First-principles data

Q: What does DFT (r2SCAN) give for Ca2Pt2Zn in C2/c?
A: The unit cell volume (Z = 4) is 421.4 Å³.

Task: estimate the r²SCAN+rVV10 result for RbYZnTe3 in R3m, rhombohedral.
Answer: unit cell volume (hexagonal axes) 611.1 Å³ and number of formula units Z 3

Q: What does DFT (PBEsol) give for Y2S3 (yttrium(III) sulfide) in P21/m, monoclinic?
A: The unit cell volume is 238.8 Å³ and the number of formula units Z is 2.

Task: estimate the ωB97X result for kesterite Ag2ZnSiS4.
Answer: unit cell volume (16 atoms) 342.5 Å³

Q: What does DFT (r2SCAN) give for Hf5GaSb3 in P63/mcm, hexagonal?
A: The conventional cell volume (18 atoms) is 367.6 Å³.

Q: What does DFT (r2SCAN) give for MnPd8Sb2 in Imm2, orthorhombic?
A: The unit cell volume (Z = 2) is 361.2 Å³.

Task: estimate the SCAN result for Pb2Cd2S3Se in Pmm2.
Answer: volume of the conventional unit cell 246.4 Å³ and number of formula units Z 1

Q: What does BEEF-vdW give for NbV5 in Cmmm?
A: The unit cell volume is 171.8 Å³ and the number of formula units Z is 2.

Task: estimate the r²SCAN+rVV10 result for TlMgScTe3 in P21/m, monoclinic.
Answer: unit cell volume 385.6 Å³ and number of formula units Z 2

Q: What does MACE-MPA-0 (machine-learned potential) give for Sn2HfRuO6 in C2/m, monoclinic?
A: The unit cell volume is 265.0 Å³, the number of atoms in the cell is 20 and the volume per atom is 13.25 Å³.

Task: estimate the DFT (r2SCAN) result for Ba2Rh2Zn in R-3m.
Answer: unit cell volume (hexagonal axes, 15 atoms) 497.6 Å³

Q: What does HSEsol give for chalcopyrite cadmium germanium arsenide?
A: The unit cell volume is 392.5 Å³ and the number of atoms in the cell is 16.